Computed values

r2SCAN shifted to the HSE06 gap gives Ca13Y6F43 (R3) a refractive index at long wavelengths of 1.59, an electronic permittivity of 2.53, a refractive index at 589 nm of 1.68, a birefringence at long wavelengths of 0.041, a birefringence at 589 nm of 0.078 and an onset of direct absorption at 1 per μm of 2.42 eV. r²SCAN gives dilute-limit Zn incorporation in cubic silicon diphosphide (remark: it replaces Si) a heat of solution at saturation of 1.41 eV and a change of volume of 5.1 Å³ per solute atom. HSE predicts that W2Ir3Zn (P4/mmm) (remark: doubtful) has a density of states within about 0.4 eV of the Fermi level of 0.334 states/eV per atom. r2SCAN+rVV10 predicts that C15H8Cl4N2O (P-1) has a mean Bader basin volume (C) of 9.1 Å³, a mean Bader basin volume (H) of 5.7 Å³, a mean Bader basin volume (O) of 18.4 Å³, a mean Bader basin volume (N) of 14.2 Å³ and a mean Bader basin volume (Cl) of 29.3 Å³.